Y3Cu2Au (space group P-3m1) by r2SCAN meta-GGA → unit cell volume (Z = 2) 259.6 Å³
PtCd2 (space group Fm-3m, no. 225) by DFT (PBE) → cell volume 267.0 Å³, number of atoms in the cell 12, volume per atom 22.25 Å³
NbCr2Se5S (space group Cm) by r2SCAN+rVV10 → unit-cell volume (Z = 2) 374.2 Å³
Hf2V2WMo (space group C2/m, no. 12) by SevenNet-0 (machine-learned potential) → unit cell volume 208.8 Å³, number of formula units Z 2
YAg2Al2 (space group I4/mmm, no. 139) by DFT (PBEsol) → unit cell volume 195.6 Å³, number of formula units Z 2
PdNiSi2 (space group Pmn2_1, no. 31) by PET-OMat-S (machine-learned potential) → volume of the conventional unit cell 109.1 Å³, number of atoms in the cell 8
Hg5S4Se (space group I-4, no. 82) by PET-OMAD-S (machine-learned potential) → unit cell volume 519.7 Å³, number of formula units Z 2
YMn4Si2 (space group Cmmm, no. 65) by DFT (PBEsol) → volume of the conventional unit cell 188.6 Å³, number of atoms in the cell 14
Ga4TeSeS2 (space group P3m1) by PBE+D3(BJ) → unit cell volume 194.3 Å³, number of formula units Z 1
KLi2P (space group Pmmn, no. 59) by LAK → unit cell volume 170.6 Å³, number of atoms in the cell 8
Mn5Fe (space group Cmmm) by MACE-MPA-0 (machine-learned potential) → volume of the conventional unit cell 132.4 Å³, number of atoms in the cell 12
V3O2F4 (space group Pbcn) by r2SCAN+rVV10 → cell volume V 399.2 Å³, number of formula units Z 4